{"compound": "CrPa(AsO4)2", "space_group": "#8", "method": "r2SCAN+U", "E_f [eV/atom]": -2.10}
{"compound": "Sr2Ir3ZnGa4", "space_group": "#115", "system": "Mössbauer hyperfine parameters of 193Ir", "method": "r²SCAN", "average isomer shift relative to Ir metal [mm/s]": 0.86}
{"compound": "La3Pt2Si4", "space_group": "C2/m", "system": "(110) surface, 7.8 Å film", "method": "HSE06", "WF [eV]": 3.50}
{"compound": "Tl3ScS3", "space_group": "#11", "method": "r2SCAN+rVV10", "Sc-site Vzz [×10²¹ V/m²]": 0.65, "quadrupole asymmetry parameter for scandium": 0.68, "magnitude of e²qQ/h at the Sc site [MHz]": 3.47, "maximum scandium nuclear quadrupole resonance (NQR) frequency [MHz]": 0.707}
{"compound": "NbPt2", "space_group": "Immm", "system": "+1.5% shear strain between [100] and [001]", "method": "PET-OMAD-S (machine-learned potential)", "lowest zone-centre optic mode frequency (negative when imaginary) [cm⁻¹]": 102.0}
{"compound": "Ga in place of Ge or Si at the interface of NiSi0.5Ge0.5(010) on Si0.5Ge0.5(001)", "system": "1.62×10¹⁴ per cm²", "method": "r²SCAN", "remark": "an idealized interface; this method failed its lab check", "segregation energy from bulk Si0.5Ge0.5 [eV]": -0.85, "segregation energy from bulk NiSi0.5Ge0.5 [eV]": -0.02, "impurity transfer energy from bulk Si0.5Ge0.5 to bulk NiSi0.5Ge0.5 [eV]": -0.84}
{"compound": "ordered CuIn1.5Ga0.5", "space_group": "#115", "system": "neutral In_Ga defect, simulation box of 24 atoms", "method": "r²SCAN", "average outward displacement of the defect's nearest neighbors [Å]": 0.064, "maximum host-atom displacement [Å]": 0.065}
{"compound": "ScPSe3S", "space_group": "#2", "method": "r2SCAN+rVV10 and r2SCAN", "ν of the strongest IR band [cm⁻¹]": 463, "integrated IR intensity (strongest peak) [km/mol]": 463, "IR intensity summed over all modes [km/mol]": 1803, "highest LO frequency of the IR-active modes [cm⁻¹]": 535}